First-principles data

With r2SCAN, we obtain for Hf$_{2}$NbSn (P4/mmm) an electronic density of states at the Fermi level N(E$_{F}$) of 0.60 per eV per atom.

With HSE06, we obtain for MgTaRu2 (P4/mmm) a volume of 15 Å^3/atom.

With PBEsol, we obtain for La$_{2}$Y (Cmcm) a rigidity modulus of 23 GPa and a modulus of elasticity of 56 GPa.

Calculations on Ba$_{3}$Sc$_{2}$Cu$_{2}$O$_{5}$Te$_{2}$ (I4/mmm) with LDA yield an enthalpy of formation of -2.6 eV per atom.

Calculations on a Ge-for-Ga substitution paired with a Ti-for-Ga substitution in beta-gallium oxide (C2/m) with r2SCAN yield a double donor level (+/2+) above E$_{v}$ of 2.66 eV.

With HSE06, we obtain for Hf2Cu2SnSiP2 (P-4m2) a calculated band-gap energy of 0.0 eV.

Calculations on NaTl$_{3}$In$_{2}$Cl$_{6}$ (C2/m) with r²SCAN+rVV10 yield a conduction-band density-of-states effective mass of 0.61 m₀, a conduction band effective density of states N$_{c}$ at room temperature of 1.2e+19 cm^-3, an E$_{CB2}$ − E$_{CB1}$ of 0.66 eV, an effective mass of holes of 1.1 m₀, a hole density-of-states effective mass of 2.7 m₀ and an effective density of states at the valence band edge at room temperature of 1.1e+20 cm^-3.

Calculations on Cs$_{3}$LaBi$_{2}$O$_{6}$ (P-3m1) with r²SCAN+rVV10 yield a volume of 23 Å^3/atom.

With r²SCAN+rVV10, we obtain for Rb$_{2}$(N$_{3}$)Br (P4/mbm) a n(Rb 4p) per atom summed over filled states of 6.0, an occupied Rb 4p band centre relative to the VBM of -9.83 eV, a n(N 2p) per atom summed over filled states of 3.3, an occupied N 2p band centre relative to the VBM of -4.08 eV, a n(Br 4p) per atom summed over filled states of 5.8 and an occupied Br 4p band centre relative to the VBM of -1.49 eV.

Calculations on electrons in AgSb(PO4)2 (P-3) with HSE06 + SOC yield a S at carrier concentration 1e+18 cm⁻³ and T = 900 K of -561 μV/K, a S at carrier concentration 1e+19 cm⁻³ and T = 900 K of -364 μV/K, a S at carrier concentration 1e+20 cm⁻³ and T = 900 K of -178 μV/K and a S at carrier concentration 1e+21 cm⁻³ and T = 900 K of -39 μV/K.

With HSE06 + SOC, we obtain for Ru$_{2}$Si$_{3}$ (ruthenium sesquisilicide) (Pbcn) a thermoelectric power of the undoped crystal at 600 K with density-of-states scattering of 910 μV/K and a thermoelectric power of the undoped crystal at 900 K with density-of-states scattering of 614 μV/K.

With r2SCAN, we obtain for V5Cr4Mn (P4/mmm) a magnetisation μ$_{0M}$ of 0.26 T and a spin polarization at the Fermi level of -69 %.